{"compound": "ordered Hf0.2Ti0.8S0.8Se1.2", "space_group": "P3m1", "system": "uniaxial [1-100] strain of -3.6%, laterally clamped", "method": "HSE06+D3(BJ)", "theoretical band gap [eV]": 0.00}